Tl₂RbCsF₄ [P2/m, No. 10] / HSE06 / calculated band gap E_g 4.46 eV